First-principles data

Formula & Space group & Theory & Remark & Result \\
\hline
Ga2Hg3Ag2S2Cl6 & P-1, triclinic & HSEsol & - & unit-cell volume 406.2 Å³; number of formula units Z 1 \\
Mg & I4/mmm & MEAM (force field) & doubtful: it relaxed to a cell whose proportions differ from the given one's by over 8% & unit-cell volume 45.66 Å³; number of atoms in the cell 2 \\
Ba3PoSe2 & P-3m1, trigonal & r2SCAN+rVV10 & - & unit-cell volume (Z = 1) 234.1 Å³ \\
Sc3C2 & C2/m, monoclinic & r²SCAN & - & volume of the unit cell 319.6 Å³; number of atoms in the cell 20 \\
Cd6S4TeSe & C222, orthorhombic & r²SCAN & - & cell volume V 658.3 Å³; number of formula units Z 2; volume per atom 27.43 Å³ \\
Na3TcO5 & P4/nmm & r2SCAN+rVV10 & - & unit-cell volume (Z = 2) 263.3 Å³; volume per atom 14.63 Å³ \\
CdCu2GeSeSTe2 & Cm, monoclinic & PET-OMat-S (machine-learned potential) & - & cell volume V 409.5 Å³; number of atoms in the cell 16; volume per atom 25.59 Å³ \\
GaLiGe & P63mc, hexagonal & r²SCAN & - & conventional cell volume (6 atoms) 102.3 Å³; volume per atom 17.05 Å³ \\
CaAgZn & C2/m & r²SCAN & - & conventional cell volume 262.0 Å³; number of formula units Z 4 \\
Y2ScPt6Pd3 & C2/m & HISS & - & cell volume V 398.3 Å³; number of formula units Z 2; volume per atom 16.59 Å³ \\
HfTi3O8 & C222 & GGA-PBEsol & - & cell volume 288.0 Å³; number of atoms in the cell 24 \\
cubic V4GaS8 & - & AM05 & - & cell volume (Z = 4) 863.2 Å³; volume per atom 16.60 Å³ \\
fergusonite lanthanum orthoniobate & - & GGA-PBEsol & - & conventional cell volume (Z = 4) 325.1 Å³; volume per atom 13.55 Å³ \\
SbOBr & P4/nmm & r2SCAN+D3(BJ) & - & conventional cell volume 118.4 Å³; number of formula units Z 2 \\
Pd4FeMn3 & P4/mmm, tetragonal & GGA-PBEsol & not the ground state & unit cell volume 112.7 Å³; number of atoms in the cell 8; volume per atom 14.08 Å³ \\
MnNiF6 & R-3, rhombohedral & r2SCAN+U & - & cell volume V (hexagonal axes, Z = 3) 275.0 Å³ \\